When CaMg2Ag2 (space group I4/mmm) is calculated with AM05, the heat of formation is -0.18 eV/atom. When a Na4Sn2Si3O12(01-12) slab (space group R-3c) is calculated with r²SCAN (remark: may be polar), the surface energy is 1.22 J/m². We ran non-SCC DFTB (tight binding) on coesite (SiO2) ((010) biaxial strain, ε = -1%) and found that its strain-induced change in total energy is 1.683 meV atom⁻¹ and its average in-plane normal stress (+ tensile, − compressive) is -2.450 GPa. When C4Se6 (space group P21/c) (at 2 GPa) is calculated with PBE0, the computed bandgap is 2.34 eV. When CsLiNpBr6 (space group P-31c) is calculated with HSE06, the computed bandgap is 3.24 eV. When Sr2BN2I (space group R-3m) is calculated with PBEsol, the static εr is 8.0. When Ba2Mg4AlGe3 (space group P-4m2) is calculated with r²SCAN, the spectral reflectance R(λ) at 450 nm is 49 %, the spectral reflectance R(λ) at 550 nm is 43 %, the spectral reflectance R(λ) at 633 nm is 38 % and the spectral reflectance R(λ) at 650 nm is 38 %. We ran r²SCAN+rVV10 on the (101) surface of SrSn2Se3 (space group Immm) (ending in SnSe over SrSe, from the bulk band edges) and found that its surface electron affinity (EA) is 3.42 eV. When Na2DyTmTe4 (space group P2/m) is calculated with HSE06 (remark: 4f levels left out), the computed bandgap is 1.79 eV. We ran r²SCAN on La2Rh4Ge3Bi (space group P-4m2) and found that its unscreened Drude plasma energy is 3.91 eV, its minimum unscreened ħω_p over polarizations is 2.36 eV, its energy of the lowest plasmon mode is 14.51 eV, its plasmonic quality factor −ε1/ε2 at 633 nm is 0.17, its absorptance averaged over the solar spectrum in the opaque limit is 44 % and its fraction of daylight transmitted by a 10-nm-thick film is 34 %. When AuGeTe (space group Pca2_1) is calculated with r²SCAN, the mean atoms-in-molecules (AIM) charge on Au is -0.46 e, the mean atoms-in-molecules (AIM) charge on Ge is 0.53 e and the mean atoms-in-molecules (AIM) charge on Te is -0.08 e. We ran r²SCAN+U on Ba2V2O5 (space group P4/mmm) and found that its L* is 47, its CIELAB red-green coordinate a* is -4, its CIELAB b* (+ yellow, − blue) is -9 and its chroma C* is 10.